First-principles data

In2 Te6 Zr3 (C2/m, #12) | r²SCAN+rVV10 | computed E_g^SOC 0.00 eV
Ba2 Ga3 Pt2 Sn1 (Cm, #8) | r2SCAN | computed E_g^SOC 0.00 eV
Ca1 Ir2 Ti1 (P4/mmm, #123) | r2SCAN | computed E_g^SOC 0.00 eV
Zn2In2Sn (P2/m) | r2SCAN | computed E_g^SOC 0.00 eV
Ba4 K1 O12 U3 (Im-3m, #229) | r²SCAN+U | computed E_g^SOC 2.06 eV
Cu2 Hg1 S3 Sn1 Te1 (Cm, #8) | r2SCAN | computed E_g^SOC 0.00 eV
Ag3 Ba2 In4 Pt1 (P-4m2, #115) | r2SCAN | computed E_g^SOC 0.00 eV
Pt1 Rh1 Te6 (R-3, #148) | r²SCAN+rVV10 | computed E_g^SOC 0.00 eV
S4 Ta1 Ti1 (C2/m, #12) | r²SCAN+rVV10 | computed E_g^SOC 0.00 eV
Pt1 Zn1 Zr2 (P4/mmm, #123) | r2SCAN | computed E_g^SOC 0.00 eV
gallium nitride (P63mc, #186) | dielectric-dependent hybrid r²SCAN | computed energy gap including spin-orbit interaction 3.71 eV [experiment: GaN (2H, P63mc): band gap 3.44 eV (direct)]
Co4 Ir1 Sc5 (P4/mmm, #123) | r2SCAN | computed E_g^SOC 0.00 eV